According to r²SCAN, CaIrO3-type Al2O3 [Cmcm] has an optical permittivity ε_opt of 3.28, an ionic contribution to the dielectric constant of 48.8, a real part of the refractive index of 1.81, a Δn of 0.021, a R (below Eg) of 0.083 and a clamped-ion polarisability of 4.22 Å³ per formula unit. When Al2O3 (corundum) is measured, the refractive index is 1.768 (white sapphire). When Al2O3 (phase not stated) is measured, the electronic permittivity is 3.1 (square of refractive index). When Al2O3 (sapphire, R-3c) is measured, the size of the birefringence is 0.0079 (single crystal, at 900 nm).
At the r²SCAN level, HgMgSe2 [#31] shows an optical permittivity ε_opt of 6.72.
According to HSE, scheelite NbLuO4 has an optical permittivity ε_opt of 4.28, a real part of the refractive index of 2.07, a Δn of 0.065, a R (below Eg) of 0.121 and a clamped-ion polarisability of 8.89 Å³ per formula unit.
At the r²SCAN level, ZnAu2O4 [I41/a] shows an optical permittivity ε_opt of 7.74, a real part of the refractive index of 2.78, a Δn of 0.244, a R (below Eg) of 0.222, a clamped-ion polarisability of 13.8 Å³ per formula unit and a frequency of the highest polar LO mode of 671 cm^-1.
At the r²SCAN level, AuInS2 [R-3m] shows an optical permittivity ε_opt of 6.89, an ionic contribution to the dielectric constant of 3.88, a real part of the refractive index of 2.63, a Δn of 0.410, a R (below Eg) of 0.201 and a clamped-ion polarisability of 15.1 Å³ per formula unit.
At the HSE level, CaSiTeO6 [#149] shows an optical permittivity ε_opt of 3.12, a real part of the refractive index of 1.77, a Δn of 0.151, a R (below Eg) of 0.077 and a clamped-ion polarisability of 10.5 Å³ per formula unit.
According to HSE, WTiO5 [#129] has an optical permittivity ε_opt of 4.22, a lowest optical phonon frequency at Γ of 46 cm^-1, a wavenumber of the highest vibrational mode at the Brillouin zone center with TO–LO splitting of 1055 cm^-1, a zero-frequency birefringence of 2.73 and a lowest IR-active phonon frequency of 211 cm^-1.
At the r²SCAN level, Ga5CuS8 [#111] shows an optical permittivity ε_opt of 6.15, an ionic contribution to the dielectric constant of 3.26, a real part of the refractive index of 2.48, a Δn of 0.064, a R (below Eg) of 0.181 and a clamped-ion polarisability of 43.5 Å³ per formula unit.
At the r2SCAN and r2SCAN+rVV10 level, Sn2Cd2SbP3 [#5] shows an optical permittivity ε_opt of 12.5, an ionic contribution to the dielectric constant of 2.66, a real part of the refractive index of 3.53, a Δn of 0.143, a R (below Eg) of 0.312 and a clamped-ion polarisability of 41.3 Å³ per formula unit.
According to HSE, AgLaCaTe3 [#11] has an optical permittivity ε_opt of 7.95, a real part of the refractive index of 2.82, a Δn of 0.236, a R (below Eg) of 0.227 and a clamped-ion polarisability of 31.1 Å³ per formula unit.
According to HSE, AgHoSe2 [#19] has an optical permittivity ε_opt of 7.25, a real part of the refractive index of 2.69, a Δn of 0.114, a R (below Eg) of 0.210 and a clamped-ion polarisability of 15.8 Å³ per formula unit.
According to r2SCAN and HSE06, Ti2Cu2La2Ba2O11 [#123] has an optical permittivity ε_opt of 5.00, a real part of the refractive index of 2.24, a Δn of 0.120, a R (below Eg) of 0.146, a clamped-ion polarisability of 33.4 Å³ per formula unit and a frequency of the highest polar LO mode of 760 cm^-1.
At the HSE level, Nb2SrBa3O9 [#194] shows an optical permittivity ε_opt of 3.64, a real part of the refractive index of 1.91, a Δn of 0.095, a R (below Eg) of 0.097 and a clamped-ion polarisability of 27.8 Å³ per formula unit.
At the r²SCAN level, ZnGeO3 [Pnma] shows an optical permittivity ε_opt of 4.36, a real part of the refractive index of 2.09, a Δn of 0.013, a R (below Eg) of 0.124, a clamped-ion polarisability of 5.84 Å³ per formula unit and a frequency of the highest polar LO mode of 780 cm^-1.
At the HSE level, Tb2BaO4 [#62] shows an optical permittivity ε_opt of 3.87, a real part of the refractive index of 1.97, a Δn of 0.031, a R (below Eg) of 0.106 and a clamped-ion polarisability of 12.9 Å³ per formula unit.
According to HSE, hexagonal antiperovskite BiBa3N has an optical permittivity ε_opt of 9.21, a real part of the refractive index of 3.03, a Δn of 0.088, a R (below Eg) of 0.254 and a clamped-ion polarisability of 29.3 Å³ per formula unit.